Simulation summary

We ran r2SCAN on Zr₂YN₃ (#139) and found that its elastic modulus c11 is 424 GPa, its elastic modulus c12 is 150 GPa, its elastic modulus c13 is 104 GPa, its elastic modulus c33 is 472 GPa, its elastic modulus c44 is 147 GPa and its elastic modulus c66 is 186 GPa.
We ran r2SCAN on CaLaPdSi2 (C2/m) and found that its elastic modulus c46 is -1.8 GPa.
We ran r2SCAN on HfTiN (C2/m) and found that its elastic modulus c46 is -39.7 GPa.
We ran r2SCAN on NdCr2B6 (Immm) and found that its elastic modulus c44 is 212 GPa, its elastic modulus c55 is 205 GPa and its elastic modulus c66 is 206 GPa.
We ran r2SCAN on Mg₆Y₃Ca (#11) and found that its elastic modulus c46 is 12.9 GPa.
When TiGa₂MgO₆ (#146) is calculated with r2SCAN, the elastic modulus c11 is 357 GPa, the elastic modulus c12 is 169 GPa, the elastic modulus c13 is 119 GPa, the elastic modulus c33 is 330 GPa, the elastic modulus c44 is 80.6 GPa and the elastic modulus c14 is 21.3 GPa.
When V5Mo2Al2 (P-1) is calculated with r2SCAN, the elastic modulus c11 is 282 GPa, the elastic modulus c12 is 130 GPa, the elastic modulus c13 is 92.1 GPa, the elastic modulus c22 is 275 GPa, the elastic modulus c23 is 131 GPa and the elastic modulus c33 is 231 GPa.
We ran r2SCAN on Ir₃Y₅ (#130) and found that its elastic modulus c11 is 131 GPa, its elastic modulus c12 is 87.9 GPa, its elastic modulus c13 is 61.0 GPa, its elastic modulus c33 is 124 GPa, its elastic modulus c44 is 34.6 GPa and its elastic modulus c66 is 26.3 GPa.